Calculated properties

B4TaW2 [No. 71] | DFT (PBEsol) | lowest q = 0 optical phonon frequency ν_opt (minus sign if imaginary): 130.7 cm^-1 | 589 nm reflectivity: 68.36 % | index of refraction at 589 nm: 2.690 | index of refraction at 193 nm: 2.192
Si [No. 12] | r2SCAN meta-GGA | lowest q = 0 optical phonon frequency ν_opt (minus sign if imaginary): 99.44 cm^-1 | isotropic average of the lattice thermal conductivity tensor at 300 K: 64.27 W/(m K) | κl,avg (300 K, no isotope scattering): 66.93 W/(m K) [measured: Si (diamond, Fd-3m): thermal conductivity 1.5 W/(cm K), or 150 W/(m K)]